{"formula": "Eu2Ir2GeC", "sg": "Immm", "xc": "r²SCAN", "m(Eu) [Bohr magnetons]": 6.68}
{"formula": "FeO24P6U3", "sg": "R3", "xc": "r2SCAN+U", "m(Fe) [Bohr magnetons]": 4.13}
{"formula": "Sc7Zr2", "sg": "Cmcm", "xc": "r²SCAN", "m(Zr) [Bohr magnetons]": 0.17}
{"formula": "B6Fe21Mn2", "sg": "Fm-3m", "xc": "r²SCAN", "m(Mn) [Bohr magnetons]": -3.81, "m(B) [Bohr magnetons]": -0.19}
{"formula": "NiRuSc6", "sg": "I4/mmm", "xc": "r²SCAN", "m(Ni) [Bohr magnetons]": 0.63, "m(Ru) [Bohr magnetons]": 0.21}
{"formula": "O6RhSr2Ti", "sg": "C2/m", "xc": "r²SCAN", "m(Rh) [Bohr magnetons]": 0.48, "m(Ti) [Bohr magnetons]": -0.04}
{"formula": "Cs3CdPu2S6", "sg": "C2/m", "xc": "r2SCAN+rVV10", "m(Pu) [Bohr magnetons]": 4.40}
{"formula": "Co10HfSc", "sg": "Pmmm", "xc": "r²SCAN", "m(Sc) [Bohr magnetons]": -0.38, "m(Hf) [Bohr magnetons]": -0.35}
{"formula": "Cu6F11MgO", "sg": "P1", "xc": "r²SCAN", "m(O) [Bohr magnetons]": 0.32}
{"formula": "CaCl6Pu", "sg": "R-3", "xc": "r2SCAN+rVV10", "m(Pu) [Bohr magnetons]": 3.86}
{"formula": "Cl8Na2PbPu", "sg": "P2/m", "xc": "r2SCAN+rVV10", "m(Pu) [Bohr magnetons]": 3.88}
{"formula": "Ba4CoO12Os2", "sg": "R-3m", "xc": "r2SCAN+U", "m(Co) [Bohr magnetons]": 2.64, "m(Os) [Bohr magnetons]": -0.42}
{"formula": "MnNi8Zr3", "sg": "R3m", "xc": "r²SCAN", "m(Mn) [Bohr magnetons]": 3.94}
{"formula": "AuCd2O6Pu", "sg": "C2/m", "xc": "r2SCAN+U", "m(Pu) [Bohr magnetons]": 2.62}
{"formula": "GaVF4", "sg": "C2/c", "xc": "r2SCAN+U", "m(V) [Bohr magnetons]": 1.55}
{"formula": "Rb2CmO3", "sg": "C2/m", "xc": "r²SCAN", "Cm magnetic moment [Bohr magnetons]": 5.90}
{"formula": "As2RhY6", "sg": "P-62m", "xc": "r2SCAN+rVV10", "m(Rh) [Bohr magnetons]": 0.14}
{"formula": "Na2Cu(OH)4", "sg": "Pna21", "xc": "r2SCAN+U", "m(Cu) [Bohr magnetons]": 0.70}
{"formula": "Mn2O12P3Sn", "sg": "R-3c", "xc": "r2SCAN+U", "m(Mn) [Bohr magnetons]": 3.78}
{"formula": "C6H4CuN4O2", "sg": "P2_12_12_1", "xc": "r2SCAN+rVV10", "m(Cu) [Bohr magnetons]": 0.64}
{"formula": "Fe2NiPt", "sg": "P4/mmm", "xc": "r²SCAN", "m(Fe) [Bohr magnetons]": 3.13, "m(Ni) [Bohr magnetons]": 0.82, "m(Pt) [Bohr magnetons]": 0.37}
{"formula": "BaFeMn2O9Si2", "sg": "C2", "xc": "r2SCAN+U", "m(Fe) [Bohr magnetons]": -3.85}
{"formula": "CuLaNO", "sg": "P4/nmm", "xc": "r²SCAN", "m(Cu) [Bohr magnetons]": 0.43, "m(N) [Bohr magnetons]": 0.48}
{"formula": "CoNi3Pd4", "sg": "C2/m", "xc": "r²SCAN", "m(Co) [Bohr magnetons]": 2.24}